First-principles data

- Ga₃NbZr₄ [I4/mcm, #140]: DFT (r2SCAN) volume of the conventional unit cell (32 atoms) 615.8 Å³
- S₃Sb₂ [R-3m, #166]: PET-OMat-S+D3(BJ) (machine-learned potential) unit cell volume (hexagonal axes) 357.9 Å³, number of atoms in the cell 15
- AuCu [Pm-3m]: MACE-MPA-0 (machine-learned potential) volume of the unit cell (2 atoms) 30.25 Å³
- CaO₄Se [Cmcm, #63]: DFT (r2SCAN) cell volume V 334.3 Å³, number of atoms in the cell 24
- CdHg3Br8 [Pmm2]: PBE+D3(BJ) unit cell volume 398.4 Å³, number of formula units Z 1
- In₅NiZr [P4/mmm, #123]: DFT (r2SCAN) volume of the conventional unit cell 147.5 Å³, number of atoms in the cell 7, volume per atom 21.07 Å³
- α-GeSe [Pnma]: rev-vdW-DF2 unit cell volume (8 atoms) 188.7 Å³
- Ba2GaSbO6 [Fm-3m]: DFT (r2SCAN) conventional cell volume (Z = 4) 523.5 Å³
- Al₂MgO₄ spinel: optB88-vdW cell volume V (Z = 8) 539.3 Å³
- ZrNb3Si2 [Fmm2]: DFT (PBEsol) unit cell volume 398.0 Å³, number of formula units Z 4, volume per atom 16.58 Å³
- InN₂Zr [P4/mmm, #123]: DFT (r2SCAN) volume of the conventional unit cell 50.67 Å³, number of atoms in the cell 4
- CuGe₂LaSi [I4mm, #107]: MACE-MPA-0 (machine-learned potential) cell volume (Z = 2) 193.8 Å³